- Sc9Cd3O2 [P-3m1]: r2SCAN unit cell volume 265.7 Å³, number of formula units Z 1
- Cd1 Pb1 S2 [P4/mmm, no. 123]: LDA unit cell volume (Z = 1) 88.11 Å³
- ZrAgZn2 [Fm-3m]: PBEsol+SOC unit cell volume (16 atoms) 258.9 Å³, volume per atom 16.18 Å³
- Al4 Cu1 Rh5 [P4/mmm, no. 123]: SevenNet-l3i5 (machine-learned potential) unit cell volume (10 atoms) 135.7 Å³